First-principles data

FeSi (Pm-3m, #221) (biaxially strained by +1% in the (110) plane) was studied in LDA, where its min. optical phonon freq. at Γ (imag. as negative) equals 299.6 cm^-1.

A dilute Ga solute in PtGe2 (Pnnm) was studied in r2SCAN (remark: it replaces Ge; with a chemical potential of 0.0 eV for the replaced atom), where its heat of solution ΔH_sol from the pure element equals -0.06 eV.

Within r2SCAN, ScNi4As2 (P42/mnm, #136) is found to have a magnetic moment per atom of 0.00 μ_B/atom.

LaCo2SnSb (P4/nmm) was studied in r2SCAN, where its maximum local spin magnetic moment μ_spin within a sphere equals 1.18 Bohr magnetons.

PdH2S4O14 (P21/c) was studied in r²SCAN+rVV10, where its energy lowering from the trial's own spin structure to the most stable one found, whether collinear or non-collinear equals 0.0 meV per magnetic atom, its energy gain of noncollinear order at fixed geometry equals 0.0 meV per magnetic atom, its E(lowest collinear) − E(noncollinear) equals 0.0 meV per magnetic atom, its noncoplanar stabilization energy relative to the most stable coplanar or collinear spin configuration equals 0.0 meV per magnetic atom, its stabilisation of the most favourable collinear or non-collinear magnetic structure with respect to FM equals 0.0 meV per magnetic atom and its magnetisation μ₀M with spins free to rotate equals 0.09 T.

Within r2SCAN, delta-Er2S3 is found to have an erbium 5d occupation number per atom of 1.8, a sulfur 3p occupation number per atom of 4.7 and an occupied S 3p band center relative to the valence band maximum of -2.23 eV.

Mg2GeSe4 (Pnma, #62) was studied in phonons at Γ and the response to a field (r²SCAN), where its ε_static as supplied to AMSET equals 10.5 and its polar phonon effective energy ħω_eff equals 34 meV.

A phosphorus antisite on the indium site paired with an indium-site vacancy in cubic InP (F-43m, #216) was studied in HSE06 (remark: P_In–v_In can rearrange into a lower defect), where its (0/-1) CTL above the VBM equals 0.55 eV and its (0/-1) CTL below the CBM equals 0.80 eV.

AgRhTeO6 (P-31c, #163) was studied in r2SCAN, where its mean atoms-in-molecules (AIM) charge on Ag equals 1.06 e, its mean atoms-in-molecules (AIM) charge on Rh equals 1.70 e, its mean atoms-in-molecules (AIM) charge on Te equals 3.30 e and its mean atoms-in-molecules (AIM) charge on O equals -1.01 e.

cubic Rh(100) on a tetragonal TiAl(110) substrate was studied in r²SCAN+rVV10, where its interface separation energy equals 5.14 J/m², its shortest distance across the interface equals 2.31 Å and its contact potential difference equals 1.00 eV.

Within MACE-MPA-0 (machine-learned potential), Nb2TaMo (Cmm2) is found to have a min. optical phonon freq. at Γ (imag. as negative) of 75.31 cm^-1.

SrCuZn2 (R3m, #160) was studied in r2SCAN, where its ħω_p (intraband, unscreened) equals 5.94 eV, its lowest bare plasma energy over all polarisations equals 3.41 eV, its energy of the lowest plasmon mode equals 3.12 eV, its width of the transparency window above the plasmon equals 0.00 eV, its quasi-static Q_LSPR (−ε1/ε2) at 633 nm equals 0.98 and its fraction of incident sunlight absorbed by an opaque specimen equals 30 %.

Within r2SCAN, Nb5W2Mo5 (C2/m, #12) is found to have a D(EF) of 0.51 per eV per atom.

A substitutional gold impurity in cubic diamond (C) was studied in r²SCAN with HSE06 band edges, where its relaxation energy E_rel (electron capture, initial charge +1) equals 0.19 eV, its average vibrational quantum for electron capture by a centre of charge +1 equals 77 meV and its photoluminescence linewidth at 300 K for recombination of a conduction-band electron with the defect in charge state +1 equals 0.30 eV.

Within r²SCAN with spin–orbit coupling, HfMnNi6 (P4/mmm, #123) is found to have a spin-only magnetisation of 0.71 T.

Y2PtCu3 (Pmm2) was studied in r2SCAN, where its volume equals 18.8 Å³/atom.